First-principles data

With HSE, we obtain for monoclinic Ac4SeS3Te2 (space group Cm) a unit-cell volume of 677.7 Å³, a number of formula units Z of 2 and a volume per atom of 33.88 Å³.
Calculations on tetragonal AuGaSe2 (space group I-42d) with B3LYP yield a volume of the conventional unit cell (16 atoms) of 418.6 Å³.
With r²SCAN, we obtain for ThFe2Al3 (space group Cmmm) a cell volume of 205.3 Å³ and a number of atoms in the cell of 12.
With PET-MAD-S 1.6 (machine-learned potential), we obtain for orthorhombic In4N2PAs (space group Pmm2) a unit-cell volume of 165.8 Å³, a number of formula units Z of 1 and a volume per atom of 20.73 Å³.
Calculations on rhombohedral La2RuAlO6 (space group R-3) with MACE-MPA-0 (machine-learned potential) yield a unit cell volume (hexagonal axes, 30 atoms) of 359.3 Å³.
Calculations on zinc-blende indium(III) phosphide (space group F-43m) with GGA-PBEsol yield a unit cell volume (Z = 4) of 202.6 Å³.
With vdW-DF, we obtain for HfTiIr2 (space group Imma) a conventional cell volume (16 atoms) of 270.6 Å³.
With GGA-PBEsol, we obtain for Ag3Al7 (space group C2/m) a unit cell volume (20 atoms) of 325.6 Å³ and a volume per atom of 16.28 Å³.
With r2SCAN+rVV10, we obtain for NdPdSb2 (space group P4/nmm) a unit cell volume of 196.7 Å³ and a number of formula units Z of 2.
Calculations on tetragonal Cs5Cd4As2Te2I3 (space group P4/mmm) with r²SCAN yield a unit-cell volume of 624.0 Å³, a number of atoms in the cell of 16 and a volume per atom of 39.00 Å³.
Calculations on monoclinic GeSi5As4 (space group C2/m) with r²SCAN yield a unit cell volume of 955.6 Å³, a number of formula units Z of 4 and a volume per atom of 23.89 Å³.
Calculations on orthorhombic Hf2NbB4 (space group Immm) with GGA-PBEsol yield a volume of the conventional unit cell (Z = 2) of 154.4 Å³.